We ran r²SCAN+rVV10 with HSE06 band edges on the point defect v_Te in HgZn₃Te₄ (Pmn2₁, No. 31) (site 2a at 0 0.16 0.39, in the growth that favours it most) (remark: further charges may be stable) and found that its formation energy with Fermi level at valence band top (charge +2) is 1.40 eV, its formation energy with Fermi level at valence band top (charge +1) is 2.21 eV, its formation energy with Fermi level at valence band top (charge 0) is 1.76 eV, its formation energy with Fermi level at valence band top (charge -1) is 3.20 eV and its formation energy with Fermi level at valence band top (charge -2) is 4.50 eV.
We ran DFT (r2SCAN) on Eu₇H₁₂Cl₂ (P6̄, No. 174) and found that its magnetisation is 1.84 T.
We ran DFT (r2SCAN) on ScMn₆Ge₆ (Immm, No. 71) and found that its magnetisation is 0.81 T and its spin polarisation at Fermi level is -15 %.
We ran DFT (r2SCAN) on ReAlGe (I4mm, No. 107) (remark: may be too low, without LO-TO splitting) and found that its highest phonon frequency is 414 cm-1.
When KCdPO₄ (I4̄, No. 82) is calculated with DFT (r2SCAN), the energy of formation is -2.2 eV/atom.
We ran DFT (r2SCAN) on Ti₁₂Sn₃Sb (Pmmm, No. 47) and found that its sizes of spin moments (with spin-orbit coupling, Ti) is 0.80 μB and its net spin moment (with spin-orbit coupling) is 13.61 μB per formula unit.
We ran DFT (r2SCAN) on calcium triphosphide (CaP₃) (C2/m, No. 12) and found that its field gradient Vzz (Ca) is 2.28 ×10²¹ V/m², its field gradient's asymmetry (Ca) is 0.49, its quadrupole coupling size (Ca) is 2.25 MHz and its highest NQR line (Ca) is 0.470 MHz.
We ran r²SCAN+rVV10 on a MoSi₂(001) (I4/mmm)/MoO₂(001) (P4₂/mnm) junction and found that its work of separation is 2.74 J/m², its shortest distance across is 1.68 Å and its contact potential is 0.19 eV.